According to DFT (r2SCAN), Sc2ZnS (Cmcm, orthorhombic) has a unit-cell volume of 296.9 Å³ and a number of formula units Z of 4.